Cs$_4$La$_3$YSe$_8$ (space group No. 166) by DFT-r2SCAN => net moment 0.0 μB per atom
full-Heusler ZrCo$_2$Ga (space group No. 225) by DFT (LDA) => net moment 0.2 μB per atom
Cd$_{32}$SnSe$_{23}$S$_8$ (space group No. 8) by HSEsol (remark: the magnetic order is undecided) => net moment 0.0 μB per atom
BaAgO$_2$ (space group No. 62) by DFT-r2SCAN => net moment 0.0 μB per atom
Hf$_2$PNS (space group No. 164) by r²SCAN+rVV10 => net moment 0.0 μB per atom
FeSn$_2$F$_{11}$ (space group No. 72) by r²SCAN+U => net moment 0.0 μB per atom
CeTiGe (space group No. 139) by DFT-r2SCAN => net moment 1.0 μB per atom
Fe$_5$IrAl$_6$ (space group No. 65) by DFT-r2SCAN => net moment 0.0 μB per atom
PbRe$_2$O$_6$ (space group No. 162) by DFT-HSE06 => net moment 0.4 μB per atom
ScCo$_3$Al$_4$ (space group No. 229) by DFT (LDA) => net moment 0.0 μB per atom
GdBiCu$_2$O$_2$Se$_2$ (space group No. 99) by DFT-r2SCAN => net moment 0.0 μB per atom
TaNi3 (space group Pm-3m), on the lattice of TaRh3 by MS2 => net moment 0.3 μB per atom
Cr$_5$Si$_3$ (space group No. 140) by vdW-DF2 => net moment 0.0 μB per atom
FeCo$_4$ (space group No. 166) by BEEF-vdW => net moment 1.9 μB per atom [experimental value: Fe0.2Co0.8 (alloy): saturation moment per atom 1.95 μB]
TlNiMnSe3 (space group P21/m) by DFT-r2SCAN => net moment 0.4 μB per atom
CsScO2 (space group P21/c) by r²SCAN+rVV10 => net moment 0.0 μB per atom
CsHg$_2$F$_8$ (space group No. 71) by DFT-r2SCAN => net moment 0.0 μB per atom
Sr$_2$MnO$_2$Cl$_2$ (space group No. 139), -1.6% uniaxial strain along [001] by DFT-PBEsol => net moment 0.6 μB per atom
Cr$_3$IrN (space group No. 221) by DFT-r2SCAN => net moment 1.1 μB per atom
Cs4CuSb2Cl12 (space group C2/m) by r²SCAN+rVV10 => net moment 0.0 μB per atom
MnOF2 (space group P21/c), (010) surface, 12.3 Å film by DFT-r2SCAN => net moment 1.0 μB per atom
rhombohedral GdCr$_3$(BO$_3$)$_4$ by r²SCAN+U => net moment 0.8 μB per atom
SrNiRh (space group Imma) by DFT-r2SCAN => net moment 0.0 μB per atom
BiNiB3O7 (space group Aem2) by r²SCAN+U => net moment 0.0 μB per atom